{"compound": "K2NaScO3", "space_group": "Cmme", "method": "r2SCAN shifted to the HSE06 gap", "photon energy at which the direct absorption coefficient reaches 1 μm⁻¹ [eV]": 4.67, "calculated energy difference ΔE (absorption onset minus band gap) [eV]": 0.43, "photon energy at which the direct absorption coefficient reaches 10 μm⁻¹ [eV]": 5.85, "α_dir(589 nm) [per μm]": 0.00, "theoretical maximum power conversion efficiency of a 0.5 μm thick solar cell from direct absorption [%]": 0.0}
{"compound": "orthorhombic barium orthoborate (Ba3(BO3)2)", "space_group": "Pnnm", "method": "r2SCAN shifted to the HSE06 gap", "photon energy at which the direct absorption coefficient reaches 1 μm⁻¹ [eV]": 5.13, "calculated energy difference ΔE (absorption onset minus band gap) [eV]": 0.40, "photon energy at which the direct absorption coefficient reaches 10 μm⁻¹ [eV]": 6.16, "α_dir(589 nm) [per μm]": 0.00, "theoretical maximum power conversion efficiency of a 0.5 μm thick solar cell from direct absorption [%]": 0.0}
{"compound": "triclinic Ba3As2O6", "space_group": "P-1", "method": "r2SCAN shifted to the HSE06 gap", "photon energy at which the direct absorption coefficient reaches 1 μm⁻¹ [eV]": 4.71, "calculated energy difference ΔE (absorption onset minus band gap) [eV]": 0.12, "photon energy at which the direct absorption coefficient reaches 10 μm⁻¹ [eV]": 5.09, "α_dir(589 nm) [per μm]": 0.00, "theoretical maximum power conversion efficiency of a 0.5 μm thick solar cell from direct absorption [%]": 0.0}
{"compound": "rhombohedral Cs3MoReO8", "space_group": "R3m", "method": "r2SCAN shifted to the HSE06 gap", "photon energy at which the direct absorption coefficient reaches 1 μm⁻¹ [eV]": 4.66, "calculated energy difference ΔE (absorption onset minus band gap) [eV]": 0.01, "photon energy at which the direct absorption coefficient reaches 10 μm⁻¹ [eV]": 6.27, "α_dir(589 nm) [per μm]": 0.00, "theoretical maximum power conversion efficiency of a 0.5 μm thick solar cell from direct absorption [%]": 0.0}
{"compound": "triclinic C11H13ClN2O", "space_group": "P-1", "method": "r2SCAN+rVV10 shifted to the HSE06 gap", "photon energy at which the direct absorption coefficient reaches 1 μm⁻¹ [eV]": 4.12, "calculated energy difference ΔE (absorption onset minus band gap) [eV]": 0.15, "photon energy at which the direct absorption coefficient reaches 10 μm⁻¹ [eV]": 4.21, "α_dir(589 nm) [per μm]": 0.00, "theoretical maximum power conversion efficiency of a 0.5 μm thick solar cell from direct absorption [%]": 0.0}
{"compound": "rhombohedral CaU2O7", "space_group": "R-3m", "method": "r2SCAN shifted to the HSE06 gap", "photon energy at which the direct absorption coefficient reaches 1 μm⁻¹ [eV]": 3.62, "calculated energy difference ΔE (absorption onset minus band gap) [eV]": 0.28, "photon energy at which the direct absorption coefficient reaches 10 μm⁻¹ [eV]": 3.62, "α_dir(589 nm) [per μm]": 0.00, "theoretical maximum power conversion efficiency of a 0.5 μm thick solar cell from direct absorption [%]": 0.8}
{"compound": "trigonal NiInGaF6", "space_group": "P312", "method": "r2SCAN+U shifted to the HSE06 gap", "photon energy at which the direct absorption coefficient reaches 1 μm⁻¹ [eV]": 4.46, "calculated energy difference ΔE (absorption onset minus band gap) [eV]": 0.13, "photon energy at which the direct absorption coefficient reaches 10 μm⁻¹ [eV]": 5.12, "α_dir(589 nm) [per μm]": 0.00, "theoretical maximum power conversion efficiency of a 0.5 μm thick solar cell from direct absorption [%]": 0.0}
{"compound": "Ca2Co2B2P4O16(OH)2·4H2O", "space_group": "P-1", "method": "r2SCAN+U shifted to the HSE06 gap", "photon energy at which the direct absorption coefficient reaches 1 μm⁻¹ [eV]": 6.09, "calculated energy difference ΔE (absorption onset minus band gap) [eV]": 1.07, "photon energy at which the direct absorption coefficient reaches 10 μm⁻¹ [eV]": 8.00, "α_dir(589 nm) [per μm]": 0.00, "theoretical maximum power conversion efficiency of a 0.5 μm thick solar cell from direct absorption [%]": 0.0}
{"compound": "trigonal CsCaNdBr6", "space_group": "P-31c", "method": "r2SCAN+rVV10 shifted to the HSE06 gap", "remark": "4f levels left out", "photon energy at which the direct absorption coefficient reaches 1 μm⁻¹ [eV]": 5.70, "calculated energy difference ΔE (absorption onset minus band gap) [eV]": 0.01, "photon energy at which the direct absorption coefficient reaches 10 μm⁻¹ [eV]": 5.77, "α_dir(589 nm) [per μm]": 0.00, "theoretical maximum power conversion efficiency of a 0.5 μm thick solar cell from direct absorption [%]": 0.0}
{"compound": "orthorhombic Na2InCl5", "space_group": "Cmcm", "method": "r2SCAN+rVV10 shifted to the HSE06 gap", "photon energy at which the direct absorption coefficient reaches 1 μm⁻¹ [eV]": 4.38, "calculated energy difference ΔE (absorption onset minus band gap) [eV]": 0.15, "photon energy at which the direct absorption coefficient reaches 10 μm⁻¹ [eV]": 5.04, "α_dir(589 nm) [per μm]": 0.00, "theoretical maximum power conversion efficiency of a 0.5 μm thick solar cell from direct absorption [%]": 0.0}
{"compound": "monoclinic C4H12CuN10O2", "space_group": "P21/c", "method": "r2SCAN+rVV10 shifted to the HSE06 gap", "photon energy at which the direct absorption coefficient reaches 1 μm⁻¹ [eV]": 4.25, "calculated energy difference ΔE (absorption onset minus band gap) [eV]": 0.15, "photon energy at which the direct absorption coefficient reaches 10 μm⁻¹ [eV]": 6.18, "α_dir(589 nm) [per μm]": 0.00, "theoretical maximum power conversion efficiency of a 0.5 μm thick solar cell from direct absorption [%]": 0.0}
{"compound": "monoclinic TiAsO4", "space_group": "Cm", "method": "r2SCAN+U shifted to the HSE06 gap", "photon energy at which the direct absorption coefficient reaches 1 μm⁻¹ [eV]": 4.19, "calculated energy difference ΔE (absorption onset minus band gap) [eV]": 0.08, "photon energy at which the direct absorption coefficient reaches 10 μm⁻¹ [eV]": 4.35, "α_dir(589 nm) [per μm]": 0.00, "theoretical maximum power conversion efficiency of a 0.5 μm thick solar cell from direct absorption [%]": 0.0}
{"compound": "hexagonal yttrium orthophosphate", "space_group": "P6222", "method": "r2SCAN shifted to the HSE06 gap", "photon energy at which the direct absorption coefficient reaches 1 μm⁻¹ [eV]": 7.73, "calculated energy difference ΔE (absorption onset minus band gap) [eV]": 0.47, "photon energy at which the direct absorption coefficient reaches 10 μm⁻¹ [eV]": 7.82, "α_dir(589 nm) [per μm]": 0.00, "theoretical maximum power conversion efficiency of a 0.5 μm thick solar cell from direct absorption [%]": 0.0}
{"compound": "monoclinic C5H12AlN", "space_group": "P21/c", "method": "r2SCAN+rVV10 shifted to the HSE06 gap", "photon energy at which the direct absorption coefficient reaches 1 μm⁻¹ [eV]": 6.60, "calculated energy difference ΔE (absorption onset minus band gap) [eV]": 0.28, "photon energy at which the direct absorption coefficient reaches 10 μm⁻¹ [eV]": 7.14, "α_dir(589 nm) [per μm]": 0.00, "theoretical maximum power conversion efficiency of a 0.5 μm thick solar cell from direct absorption [%]": 0.0}
{"compound": "orthorhombic gallium vanadate (GaVO4)", "space_group": "Cmcm", "method": "r2SCAN shifted to the HSE06 gap", "photon energy at which the direct absorption coefficient reaches 1 μm⁻¹ [eV]": 4.86, "calculated energy difference ΔE (absorption onset minus band gap) [eV]": 0.10, "photon energy at which the direct absorption coefficient reaches 10 μm⁻¹ [eV]": 5.15, "α_dir(589 nm) [per μm]": 0.00, "theoretical maximum power conversion efficiency of a 0.5 μm thick solar cell from direct absorption [%]": 0.0}
{"compound": "orthorhombic perovskite rubidium niobate", "method": "r2SCAN shifted to the HSE06 gap", "photon energy at which the direct absorption coefficient reaches 1 μm⁻¹ [eV]": 4.68, "calculated energy difference ΔE (absorption onset minus band gap) [eV]": 0.92, "photon energy at which the direct absorption coefficient reaches 10 μm⁻¹ [eV]": 4.85, "α_dir(589 nm) [per μm]": 0.00, "theoretical maximum power conversion efficiency of a 0.5 μm thick solar cell from direct absorption [%]": 0.0}